We ran PBE on B-Nb$_{2}$O$_{5}$ [#15] and found that its cell volume (Z = 4) is 346.8 Å³.

When Sr4As2O [I4mm] is calculated with PBEsol+D3, the cell volume is 367.5 Å³, the number of atoms in the cell is 14 and the volume per atom is 26.25 Å³.

We ran r²SCAN on RaBa3Ta2O9 [P3] and found that its cell volume is 252.1 Å³ and its number of formula units Z is 1.

We ran PBE+U on F$_{7}$NaNi$_{2}$Sr [#74] and found that its cell volume (Z = 4) is 591.8 Å³ and its volume per atom is 13.45 Å³.

When Sr4Br3Cl5 [Pm] is calculated with LDA, the cell volume is 350.4 Å³ and the number of formula units Z is 1.

When Al$_{4}$Cu$_{2}$IrNi [#47] is calculated with PET-OMat-S (machine-learned potential), the cell volume (8 atoms) is 104.9 Å³.

We ran r²SCAN on B$_{2}$Rh$_{2}$Zn [#139] and found that its cell volume (10 atoms) is 108.6 Å³ and its volume per atom is 10.86 Å³.

When I$_{12}$LiMn$_{5}$ [#12] is calculated with r2SCAN+U+rVV10, the cell volume (36 atoms) is 1204 Å³.

When SeSi [#12] is calculated with r2SCAN+rVV10, the cell volume is 209.7 Å³ and the number of formula units Z is 4.

When CMoV [#156] is calculated with r²SCAN, the cell volume (Z = 1) is 34.86 Å³.

When Tl2WO6 [C2/c] is calculated with HSE06, the cell volume (72 atoms) is 946.8 Å³.

When Ca$_{3}$SSe$_{2}$ [#6] is calculated with PET-OMAD-S (machine-learned potential), the cell volume is 336.9 Å³ and the number of atoms in the cell is 12.

We ran r2SCAN+D3(BJ) on In$_{2}$MgSr$_{3}$ [#10] and found that its cell volume (Z = 1) is 201.1 Å³.

We ran r²SCAN on Ga$_{4}$ScTi$_{2}$ [#139] and found that its cell volume is 234.2 Å³ and its number of formula units Z is 2.

We ran r²SCAN on CoCuTi$_{2}$ [#225] and found that its cell volume (16 atoms) is 222.4 Å³ and its volume per atom is 13.90 Å³.

We ran PBE on BaCs$_{2}$Si$_{4}$ [#46] and found that its cell volume is 2017 Å³ and its number of atoms in the cell is 56.